Simulation summary

* rhombohedral Sc2S3 (No. 167): r2SCAN meta-GGA hull distance 37 meV/atom, atomisation energy per atom 5.54 eV per atom, theoretical density 2.92 g/cm³ [lab value: Sc2S3 (Fddd): cohesive energy = 5.71 eV per atom (heats of formation), density = 2.91 g/cm³]
* rhombohedral Mo2ZnC (No. 166), lattice parameters set to Cr2ZnC values: DFT (PBEsol) density of states within about 0.2 eV of the Fermi energy 0.546 states/eV per atom, Fermi-surface average of v_F 4.647 10⁵ m/s